Simulation summary

When V4ZnC2P [P-6m2] is calculated with PBEsol, the heat of formation is -0.62 eV atom⁻¹.
When Sc4PAsBi2 [P2/m] is calculated with PBEsol, the heat of formation is -1.08 eV atom⁻¹.
When V3Ni [Pm-3n] is calculated with r2SCAN+rVV10, the heat of formation is -0.17 eV atom⁻¹.
When BiScO3 [R3c] is calculated with SevenNet-0 (machine-learned potential), the heat of formation is -2.42 eV atom⁻¹.
When Fe2P5O16 [P2/c] is calculated with r2SCAN+U, the heat of formation is -2.20 eV atom⁻¹.
When Sr2AgAl [P2_1/m] is calculated with PET-OMAD-S (machine-learned potential), the heat of formation is -0.19 eV atom⁻¹.
We ran r2SCAN+rVV10 on Hf5Sb3 [Pnma] and found that its heat of formation is -0.56 eV atom⁻¹.
We ran r²SCAN on TiCuSiTe [P4/nmm] and found that its heat of formation is -0.29 eV atom⁻¹.
We ran r2SCAN+rVV10 on CuTa2Se6 [C2/m] and found that its heat of formation is -0.67 eV atom⁻¹.
We ran r²SCAN on Cr8N [P42/mnm] and found that its heat of formation is -0.09 eV atom⁻¹.
When BeZnI3Br [P1] is calculated with r2SCAN+D3(BJ), the heat of formation is -0.96 eV atom⁻¹.
We ran PET-OMAD-S (machine-learned potential) on Cu2C2N2SeS [Pc] (2 + 2 superlattice) and found that its heat of formation is 0.21 eV atom⁻¹.
We ran SCAN on KLaHf2O6 [P4/mmm] (remark: doubtful: it includes the strain energy of another functional's geometry) and found that its heat of formation is -3.66 eV atom⁻¹.
When PtCu6Zn [P4/mmm] is calculated with optB88-vdW (remark: doubtful: it includes the strain energy of another functional's geometry), the heat of formation is -0.10 eV atom⁻¹.
We ran r²SCAN on Ca4As2BrI [R-3m] and found that its heat of formation is -1.78 eV atom⁻¹.
When LaB2C [R-3m] is calculated with r²SCAN, the heat of formation is -0.52 eV atom⁻¹.
We ran BLYP on BaIn2O4 [P2_1/c] and found that its heat of formation is -1.89 eV atom⁻¹.
We ran optB88-vdW on Sb9Te4 [R-3m] and found that its heat of formation is -0.02 eV atom⁻¹.
When Mn5Fe [Amm2] is calculated with SevenNet-0 (machine-learned potential), the heat of formation is -0.03 eV atom⁻¹.
We ran r²SCAN on Na2AmO2(BO3) [Cmcm] and found that its heat of formation is -2.42 eV atom⁻¹.
When LuTe [P63/mmc] is calculated with BEEF-vdW (remark: doubtful: it includes the strain energy of another functional's geometry), the heat of formation is -1.03 eV atom⁻¹.
When LaMn4O(BO3)3 [Cm] is calculated with r2SCAN+U, the heat of formation is -2.57 eV atom⁻¹.
We ran vdW-DF2 on ReAg8 [I4/mmm] and found that its heat of formation is 0.38 eV atom⁻¹.
When Rb2HfClBr5 [I4mm] is calculated with MS1, the heat of formation is -1.85 eV atom⁻¹.
We ran r²SCAN on Zr4Ti [Ibam] and found that its heat of formation is 0.08 eV atom⁻¹.
We ran LDA on C2H5N3O3 [Cc] (remark: doubtful: it includes the strain energy of another functional's geometry) and found that its heat of formation is -0.72 eV atom⁻¹.
In the lab, ZrTiO4 (Pbcn) shows a formation enthalpy of -2024.1 kJ/mol, or -3.4964 eV/atom (298 K). We ran r²SCAN on ZrTiO4 [Cmmm] and found that its heat of formation is -3.46 eV atom⁻¹.
We ran r²SCAN on Ta3Ir [Pm-3n] and found that its heat of formation is -0.54 eV atom⁻¹.
We ran r²SCAN on SrFeRhAs2 [I-4m2] and found that its heat of formation is -0.73 eV atom⁻¹.
When PdSc3O6 [R-3] is calculated with r²SCAN, the heat of formation is -2.96 eV atom⁻¹.
We ran r²SCAN on Mg3TiPt4 [P4/mmm] and found that its heat of formation is -0.93 eV atom⁻¹.
We ran SCAN+rVV10 on Al5N2As3 [R3m] (remark: doubtful: it includes the strain energy of another functional's geometry) and found that its heat of formation is -0.59 eV atom⁻¹.